Simulation summary

Hf<sub>3</sub>Te<sub>2</sub> (space group #139)
functional: SCAN+rVV10
cell volume: 245.5 Å³
number of formula units Z: 2
volume per atom: 24.55 Å³

CoCu<sub>3</sub>Sn<sub>6</sub> (space group #14)
functional: PBEsol
volume of the conventional unit cell: 389.4 Å³
number of formula units Z: 2

Sc2Se3 (space group Fddd)
functional: r2SCAN+rVV10
volume of the conventional unit cell (Z = 16): 1906 Å³

CsNa<sub>2</sub>H<sub>3</sub> (space group #71)
functional: HSE06
unit cell volume (Z = 2): 237.1 Å³

LiBi (space group #123)
functional: PET-OMAD-S (machine-learned potential)
unit cell volume (2 atoms): 46.18 Å³

smirnite (Bi<sub>2</sub>O<sub>2</sub>(TeO<sub>3</sub>))
functional: HSE06
unit cell volume (Z = 8): 1089 Å³

CaPdAgSi<sub>2</sub> (space group #119)
functional: WC
unit cell volume: 178.6 Å³
number of atoms in the cell: 10
volume per atom: 17.86 Å³

Sr<sub>3</sub>Zn (space group #123)
functional: vdW-DF2
volume of the unit cell (4 atoms): 171.5 Å³
volume per atom: 42.86 Å³

LuScTa<sub>2</sub>O<sub>8</sub> (space group #3)
functional: r2SCAN
unit cell volume (12 atoms): 145.5 Å³

AgInBi (space group #44)
functional: r2SCAN
volume of the conventional unit cell: 150.6 Å³
number of atoms in the cell: 6
volume per atom: 25.11 Å³

Cr<sub>4</sub>Sn<sub>2</sub>O<sub>9</sub>F<sub>2</sub> (space group #12)
functional: PBE+U
cell volume V: 415.1 Å³
number of formula units Z: 2

Al<sub>2</sub>Si<sub>2</sub>AsP (space group #8)
functional: r2SCAN
cell volume V (24 atoms): 510.8 Å³

RuIrCo (space group P3m1)
functional: SevenNet-l3i5 (machine-learned potential)
unit cell volume (3 atoms): 40.12 Å³

InGe<sub>2</sub>As (space group #122)
functional: r2SCAN
unit cell volume: 417.1 Å³
number of atoms in the cell: 16

TiVRe<sub>10</sub>N<sub>6</sub> (space group #160)
functional: r2SCAN
unit cell volume (hexagonal axes): 607.0 Å³
number of formula units Z: 3

Zr8FeNiCo2 (space group P422)
functional: r2SCAN
cell volume: 221.6 Å³
number of atoms in the cell: 12

Ti<sub>3</sub>Mn<sub>3</sub>GeSi<sub>2</sub> (space group #189)
functional: r2SCAN
cell volume V (9 atoms): 132.1 Å³
volume per atom: 14.68 Å³

FeNi (space group #187)
functional: PET-OMat-S (machine-learned potential)
unit-cell volume: 22.43 Å³
number of atoms in the cell: 2

Tl4OBr2 (space group I4/mmm)
functional: r2SCAN+rVV10
cell volume V: 456.8 Å³
number of atoms in the cell: 14

AlCu (space group #156)
functional: PBE
cell volume V (4 atoms): 56.08 Å³

Eu3Hg2 (space group P4/mbm)
functional: r2SCAN
volume of the conventional unit cell: 322.8 Å³
number of atoms in the cell: 10
volume per atom: 32.28 Å³

CuAl11 (space group C2/m)
functional: SevenNet-l3i5 (machine-learned potential)
unit cell volume (24 atoms): 384.7 Å³
volume per atom: 16.03 Å³

Sr<sub>2</sub>PaP<sub>3</sub> (space group #12)
functional: r2SCAN
unit cell volume (72 atoms): 1934 Å³

LuMoO<sub>4</sub> (space group #15)
functional: HSE06
conventional cell volume: 281.8 Å³
number of formula units Z: 4

CoPt<sub>4</sub>Ni (space group #123)
functional: r2SCAN
unit cell volume (6 atoms): 83.68 Å³
volume per atom: 13.95 Å³

WAu5Pd2 (space group Fmmm)
functional: PBEsol
conventional cell volume (Z = 4): 516.3 Å³
volume per atom: 16.13 Å³

In<sub>2</sub>Te<sub>3</sub> (indium sesquitelluride) (space group #44)
functional: rVV10
volume of the unit cell: 374.1 Å³
number of atoms in the cell: 10
volume per atom: 37.41 Å³

wurtzite boron monophosphide
functional: r2SCAN
unit-cell volume (Z = 2): 46.55 Å³

tetragonal AlGa2Tc (space group P42/mnm)
functional: r2SCAN
cell volume V: 290.6 Å³
number of formula units Z: 4

CuS<sub>2</sub>O<sub>7</sub> (space group #15)
functional: r2SCAN+U+rVV10
conventional cell volume (40 atoms): 497.6 Å³

NaVSi<sub>2</sub>O<sub>6</sub> (space group #60)
functional: r2SCAN+U
unit cell volume: 428.8 Å³
number of atoms in the cell: 40

hexagonal zinc monoselenide
functional: WC
cell volume (Z = 2): 91.91 Å³